First-principles data

| crystal | symmetry | theory | resistivity at 300 K of a square wire 8 nm wide, with spin-orbit coupling [μΩ cm] |
|---|---|---|---|
| LiPt2Be | Fm-3m | DFT-PBEsol | 15.3 |